Calculated properties

AsOF(010) (No. 9) (AsF termination above O, from the bulk band edges) was studied in DFT-HSE06, where its surface ionization energy equals 7.3 eV.
A (103) slab of gadolinium iron silicide GdFe2Si2 (No. 139) (Fe termination above Si) was studied in DFT-r2SCAN, where its surface energy equals 1.6 J/m2.
Within DFT-r2SCAN, the calcium silicide Ca3Si (No. 62) is found to have a colour CIELAB (L*) of 79, a colour CIELAB (a*) of -1, a colour CIELAB (b*) of 7 and a colour CIELAB (C*) of 7.
Cs2SeS4 (No. 12) was studied in r2SCAN+rVV10, where its distance to the next valence band equals 0.31 eV.
Within r2SCAN+rVV10, TaN (11-20) [P-62m] on a cubic BaZrO3 (100) substrate is found to have a shortest distance across of 1.85 Å.
the lithium gold hydride LiAuH2 (No. 166) was studied in mBJ, where its hole mass (harmonic mean over directions) equals 0.216 m_e.
The (221) surface of MnAl3 (P42/mnm) was studied in DFT-r2SCAN (remark: perhaps lowered by a distortion), where its surface energy equals 1.5 J/m2.
Within DFT (LDA), the rubidium lithium selenide RbLiSe (No. 129) is found to have a volume of 24 Å³/atom.